Simulation summary

[r2SCAN+U] CaMn3Ga4O12 [Im-3]: manganese site moment = 3.28 Bohr magnetons, oxygen site moment = -0.06 Bohr magnetons
[DFT (r2SCAN)] VFe14Co [Cmmm]: vanadium site moment = -1.89 Bohr magnetons, cobalt site moment = 1.87 Bohr magnetons
[DFT (r2SCAN)] Sc6TiIn5 [Cmmm, no. 65]: titanium site moment = 1.75 Bohr magnetons
[r2SCAN+U] NiMn2Ti3(PO4)6 [R3, no. 146]: nickel site moment = 1.74 Bohr magnetons
[DFT (r2SCAN)] EuRuTeO6 [P-31c, no. 163]: europium site moment = 6.34 Bohr magnetons, ruthenium site moment = -0.90 Bohr magnetons
[DFT (r2SCAN)] MnNi6Pt12 [R-3, no. 148]: manganese site moment = 3.95 Bohr magnetons, nickel site moment = 1.03 Bohr magnetons
[DFT (r2SCAN)] TiFe3 [Fm-3m, no. 225]: titanium site moment = -0.99 Bohr magnetons
[r2SCAN+U] RbCaUCl6 [P-31c, no. 163]: uranium site moment = 2.72 Bohr magnetons
[r2SCAN+U] SrFeTeO6 [P-31c, no. 163]: iron site moment = 3.40 Bohr magnetons
[r2SCAN+U] CsNpO2(CO3) [P63/mmc, no. 194]: neptunium site moment = 1.56 Bohr magnetons
[DFT (r2SCAN)] Fe2PdPt4Cu [P4mm, no. 99]: palladium site moment = 0.15 Bohr magnetons, copper site moment = 0.03 Bohr magnetons
[r2SCAN+U] Cr3Am(BO3)4 [C2]: americium site moment = 5.49 Bohr magnetons
[r2SCAN+U] Pu2HCl8 [P-1, no. 2]: plutonium site moment = 4.33 Bohr magnetons